compound & space group & method & number of electrons outside the atoms per formula unit \\
\hline
rhombohedral Y8C3OS3 & R-3m, #166 & DFT (r2SCAN) & 0.57 \\